At the r2SCAN + SOC level, C13H15N3O2 (space group #2) shows a r2SCAN-calculated gap including spin-orbit effects of 2.53 eV.
According to r2SCAN + SOC, Rb3SrCd2F9 (space group P-3m1) has a r2SCAN-calculated gap including spin-orbit effects of 4.87 eV.
At the r2SCAN + SOC level, Cd2CaCs2Se4 (space group #12) shows a r2SCAN-calculated gap including spin-orbit effects of 2.00 eV.
At the r2SCAN + SOC level, Au3K4I (space group #166) shows a r2SCAN-calculated gap including spin-orbit effects of 1.24 eV.
According to r2SCAN + SOC, SrYCuTe3 (space group Cmcm) has a r2SCAN-calculated gap including spin-orbit effects of 0.66 eV.
At the r2SCAN + SOC level, ScY3O6 (space group #148) shows a r2SCAN-calculated gap including spin-orbit effects of 5.18 eV.
At the r2SCAN + SOC level, ZnLiI3 (space group #2) shows a r2SCAN-calculated gap including spin-orbit effects of 3.24 eV.
According to r2SCAN + SOC, AuCsTe (space group #51) has a r2SCAN-calculated gap including spin-orbit effects of 1.31 eV.
According to r2SCAN + SOC, Sn2In2KCl7 (space group #44) has a r2SCAN-calculated gap including spin-orbit effects of 1.94 eV.
At the r2SCAN + SOC level, KRbF2 (space group #166) shows a r2SCAN-calculated gap including spin-orbit effects of 6.62 eV.
According to r2SCAN + SOC, Na2(NH3)H2 (space group Cm) has a r2SCAN-calculated gap including spin-orbit effects of 3.62 eV.
According to r2SCAN + SOC, wurtzite lanthanum nitride has a r2SCAN-calculated gap including spin-orbit effects of 1.44 eV.
According to r2SCAN + SOC, Be2LiPH2 (space group #11) has a r2SCAN-calculated gap including spin-orbit effects of 3.37 eV.
According to r2SCAN + SOC, Pt4Ti3As4 (space group #121) has a r2SCAN-calculated gap including spin-orbit effects of 0.85 eV.
According to r2SCAN + SOC, SrCa2MoO6 (space group P21/c) has a r2SCAN-calculated gap including spin-orbit effects of 2.68 eV.
According to r2SCAN + SOC, CaBa2P2 (space group #14) has a r2SCAN-calculated gap including spin-orbit effects of 1.80 eV.